Simulation summary

Calculations on K3Mn5Al3SbO18 in P1 with r2SCAN+rVV10 yield a bulk modulus of 72 GPa.
Calculations on KTlFe2I8 (potassium thallium iron iodide) in C2/m with r2SCAN+U+rVV10 yield a hull distance of 96 meV atom⁻¹, a crystallographic density Dx of 4.52 g/cm^3 and a formation energy per atom including spin-orbit coupling of -0.510 eV atom⁻¹.
With r2SCAN shifted to the HSE06 gap, we obtain for Ca5Ge2N6 in C2/c a principal refractive index at 589 nm (axis inclined 3° to c) of 2.29, an index of refraction along b at a wavelength of 589 nm of 2.31 and a n (λ = 589 nm, E nearly ⊥ bc) of 2.34.
With r2SCAN with HSE06 band edges, we obtain for Pm on Sr's site in SrMgP3O2N5 in P21/c a non-4f unpaired-electron count for net charge +1 of 0.00, a non-4f unpaired-electron count for net charge 0 of 1, a non-4f unpaired-electron count for net charge -1 of 0.00, a non-4f unpaired-electron count for net charge -2 of 1 and a non-4f unpaired-electron count for net charge -3 of 0.00.
With r2SCAN, we obtain for Rh3Te2 in Ibam a plasma frequency of 3.20 eV, a root mean square (RMS) electron velocity on the Fermi surface of 3.26 ×10⁵ m/s, a resistivity–mean free path product (ρλ) of 17.0 ×10⁻¹⁶ Ω m², a lowest free-carrier plasma energy of 3.03 eV, a maximum Drude plasma frequency of 3.41 eV and a best-axis ρλ of 14.9 ×10⁻¹⁶ Ω m².
Calculations on Cs4RbPu3O12 (cesium rubidium plutonium oxide) in I4/mmm with HSE06 yield a calculated Eg (direct) of 2.20 eV.
With r2SCAN+U+rVV10, we obtain for Cu2MnCl5 (copper manganese chloride) in Cm an E_form of -0.94 eV atom⁻¹.
With r2SCAN, we obtain for LaOS in Cmce (T = 300 K) a frequency at 50% cumulative lattice thermal conductivity of 58 1/cm and a frequency at 90% cumulative lattice thermal conductivity of 269 1/cm.
Calculations on Li2ScBS4 in I-4 with r2SCAN yield a static dielectric constant ε0 of 7.8.
With r2SCAN, we obtain for Tb2MgPd2 in P4/mbm a volume-normalised absorption cross-section of a small spherical particle in water over 400–700 nm of 22 μm²/μm³ and a volume-normalised absorption cross-section of a small spherical particle in water over 700–1350 nm of 5.2 μm²/μm³.
With r2SCAN+rVV10, we obtain for HgIn4Te2Se in P2/m a bulk modulus of 46 GPa.
Calculations on Mg2ICl3 in P-3m1 with r2SCAN+rVV10 yield a hull distance of 25 meV atom⁻¹, an energy of cohesion of 3.46 eV atom⁻¹, a crystallographic density Dx of 3.01 g/cm^3 and a formation energy per atom including spin-orbit coupling of -1.947 eV atom⁻¹.
With DD-RSH-CAM, we obtain for a magnesium antisite on the gallium site (Mg_Ga) in MgGa4O7 (magnesium gallium oxide) in C2/c (on the 8f position with (x, y, z) = (0.12, 0.44, 0.71)) (remark: further charges may be stable) a charge-state transition level (+1/0) under the CBM of 4.54 eV, a charge-state transition level (0/-1) referenced to the VBM of 2.89 eV and a charge-state transition level (0/-1) under the CBM of 3.60 eV.
With WC, we obtain for a neutral Ba vacancy in BaHfAs2 in P63/mmc (32-atom cell, from the pure elements) (remark: doubtful: it includes the strain energy of another functional's geometry) a formation energy of 3.82 eV.
Calculations on Fe(SeO4)F in C2/c with HSE06 yield a calculated bandgap energy of 3.94 eV.
With r2SCAN, we obtain for LaRhS (lanthanum rhodium sulfide) in P-6m2 a DOS at the Fermi level of 0.095 per eV per atom.